DFT results

Formula; Space group; Functional; Energy above the convex hull [meV/atom]; Energy of cohesion [eV/atom]; Electronic DOS g(EF) [per eV per atom]; Unenhanced Sommerfeld coefficient γ [mJ/(mol K²)]; Theoretical density [g/cc]
Sc2Rh5AlB2; P4/mbm; r²SCAN; 0.0; 6.14; 0.25; 5.9; 8.29